Ca3TaNb2N6 (space group C2/m) by r²SCAN → CIELAB lightness 59, a* (CIELAB colour) -11, CIELAB b* -9, chroma in the CIE L*a*b* colour space 14
Cu2ScInO4 (space group P-3m1) by r²SCAN → V/N 13.2 Å³ per atom
Mg$_2$VO$_3$(PO$_4$) (space group Cm, No. 8), at 300 K by r²SCAN → median free path of the heat carriers 14 nm, median group velocity of heat-carrying phonons 3.8 km/s, median relaxation time of heat-carrying phonons 3.1 ps
Sr$_2$MgIn$_2$ (space group P4/mbm, No. 127), (100)-oriented surface, 15.8 Å film by r²SCAN+D3(BJ) → WF 2.58 eV